crystal; symmetry; theory; remark; total magnetic moment [μB per formula unit]
KBa3La4V8O24; P4/mmm; r2SCAN meta-GGA; -; 0.00
SrIrFeGe2; I-4m2; r2SCAN meta-GGA; another spin order may be lower; 2.60